First-principles data

According to r2SCAN+rVV10, Sn3IrS8 (space group C2/m) (T = 300 K) has a 3rd-order/2nd-order force ratio in percent for thermal displacements with classical statistics of 17, a percentage contribution of four-phonon processes to the scattering of heat-carrying phonons of 5 and an off-diagonal contribution to lattice thermal conductivity in percent of 2. At the DFT-r2SCAN level, Ta2NiRh (space group Pmm2) (3/3 SL) shows a heat of formation of -0.3 eV atom⁻¹. According to DFT-r2SCAN, In2Ga2Al3Sb7 (space group R3m) has a min. optical phonon freq. at Γ (imag. as negative) of 25.40 cm⁻¹, a direction-averaged lattice contribution to the thermal conductivity at 300 K of 14.80 W/m-K, a κ_L perpendicular to c at 300 K of 17.85 W/m-K, a lattice thermal conductivity κ_L along c at 300 K of 8.688 W/m-K and an average κ_L at 300 K (isotopically pure) of 15.06 W/m-K. According to DFT-r2SCAN, V4P3 (space group C2/m) has an electronic density of states at the Fermi level N(E_F) of 0.53 per eV per atom. At the DFT-r2SCAN level, ErNiGa (space group Pnma) shows an intensity reflection coefficient at 450 nm of 47 %, an intensity reflection coefficient at 550 nm of 54 %, an intensity reflection coefficient at 633 nm of 57 % and an intensity reflection coefficient at 650 nm of 57 %. According to DFT-r2SCAN, Y2IrPdC (space group P4/mmm) has an ε″ (interband, 3 eV) of 9.2 and an ε″ (interband, 5 eV) of 7.2. At the r2SCAN with spin–orbit coupling level, PbGeO3 (space group R-3) shows a r2SCAN band gap with spin-orbit coupling of 3.06 eV. Measurements on PbGeO3 (phase not stated) find an optical gap of 3.94 eV (powder, nanostructure, flower-like microstructures of nanorods 100-300 nm wide, optical absorption edge). At the DFT-r2SCAN level, ordered CsLiCdSe1.5S0.5 (space group C2) shows a min. optical phonon freq. at Γ (imag. as negative) of 46.08 cm⁻¹, an orientationally averaged electronic relative permittivity ε_r,∞ of 4.526 and an orientationally averaged refractive index in the long-wavelength limit of 2.127. According to DFT-r2SCAN, SmMo6Se8 (space group R-3) has an ε_1 at 633 nm of 19 and an ε″(633 nm) of 11. At the AFQMC on cohesion (against r2SCAN) level, Te2O5 (space group P21) shows an AFQMC correction to E_coh of -0.08 eV atom⁻¹. At the DFT-r2SCAN level, Tl2HgSiSe4 (space group I-42m) shows a shear modulus of 11 GPa and an elastic modulus (E) of 30 GPa. At the WC level, Hf2Pt2GaBi (space group Pmn21) (remark: doubtful: it includes the strain energy of another functional's geometry) shows an E − E(I-42d ordering) of 3.699 meV per atom. At the DFT-r2SCAN level, Mg2PtAg (space group Pmmm) shows a mean Bader effective charge Q_B of Mg of 1.60 e, a mean Bader effective charge Q_B of Pt of -2.01 e and a mean Bader effective charge Q_B of Ag of -1.19 e. According to DFT-PBEsol, ordered ZnS0.25Se0.25Te0.5 (space group P-42m) has a stiffness matrix element C13 of 47.31 GPa, a stiffness matrix element C33 of 81.11 GPa, a stiffness matrix element C44 of 35.53 GPa, a polycrystalline Poisson's ratio ν (Hill average) of 0.302, a longitudinal sound speed in the polycrystalline material of 4.198 km s⁻¹ and a polycrystalline transverse sound velocity of 2.235 km s⁻¹. At the PET-MAD-S 1.6 (machine-learned potential) level, a neutral vacancy on the Sc sublattice (site 1 of 3) in Sc5Au4In (space group P4/mmm) (relative to the pure elements, supercell of 40 atoms) shows a formation energy E_f of 2.3 eV. At the DFT-r2SCAN level, Y2S3(101) surface (space group Pnma) (outermost layer S, subsurface S and YS) shows an average surface stress (f_xx + f_yy)/2 (positive in tension) of 1.0 N/m. According to DFT-r2SCAN, Mg6ZrS8 (space group Fm-3m) has a specific heat at constant volume at 298 K of 0.685 J/(g K). According to DFT-r2SCAN, Ca7Ga3N2 (space group Cmmm) has a second-order elastic constant C44 of 36.4 GPa, a second-order elastic constant C55 of 43.3 GPa and a second-order elastic constant C66 of 39.2 GPa. At the r2SCAN+rVV10 level, BaMgSnSb2 (space group Cmc21) shows a second-order elastic constant C44 of 13.9 GPa, a second-order elastic constant C55 of 21.4 GPa and a second-order elastic constant C66 of 34.6 GPa. According to DFT-r2SCAN, Ba2PdF6 (space group Cmce) has a second-order elastic constant C44 of 24.6 GPa, a second-order elastic constant C55 of 14.6 GPa and a second-order elastic constant C66 of 14.7 GPa. According to DFT-r2SCAN, Sc4Rh2PtAu (space group R-3m) has an electronic density of states at the Fermi level N(E_F) of 0.53 per eV per atom. At the DFT-r2SCAN level, SrRh3Si2 (space group P6/mmm) shows an electronic density of states at the Fermi level N(E_F) of 0.30 per eV per atom. According to DFT-r2SCAN, FeVO4 (space group Pnc2) has a Curie–Weiss temperature of -432 K. According to GFN1-xTB (tight binding), C incorporated on the S sublattice (6-fold site) in Nb3S4 (space group P63/m) (1 out of 16) has a density of states within about 0.4 eV of the Fermi energy of 0.977 states/eV per atom. At the DFT-r2SCAN level, Zn2InSbO6 (space group C2/c) shows an energy spacing of the two uppermost valence bands of 0.00 eV. According to DFT-HSE06, La2MgO2Se2 (space group P-4m2) has a theoretical band gap E_g of 3.6 eV. At the RPBE level, Li2Pd3B (space group P4332) shows a P-wave velocity of 4.58 km s⁻¹, a S-wave velocity V_S of 2.03 km s⁻¹ and a θ_D of 282 K. In the lab, Li2Pd3B (P4332) shows a Debye temperature of 228 K (calorimetric, specific heat). At the r2SCAN+rVV10 level, Ca3Tl3SeS2Cl3 (space group Cm) shows a ρ of 4.848 g cm⁻³, an average nearest-neighbor distance ⟨d_NN⟩ of 2.843 Å, a lattice parameter along the a axis of 7.060 Å, a lattice constant b of 12.22 Å, a c of 8.149 Å and a β (conventional cell) of 106.8 degrees. At the r2SCAN+rVV10 level, C14H15N3S (space group P-1) shows a shortest H–N distance of 1.02 Å, a shortest C–H distance of 1.08 Å, a shortest C–N distance of 1.29 Å, a nearest-neighbour C–C distance of 1.37 Å and a shortest C–S distance of 1.68 Å. At the r2SCAN with hybrid band edges level, the interface between Hf2P2O9 and GaN (remark: a learned potential made the glass) shows a valence-band edge of GaN above that of Hf2P2O9 of 1.748 eV. According to r2SCAN+rVV10, Ca3GdSb3 (space group Cc) has a separation of the two highest valence bands in the VBM spin channel of 0.01 eV. At the DFT-r2SCAN level, W3Co3N (space group Fd-3m) shows a net μ_spin (SOC) of 5.39 μB per formula unit.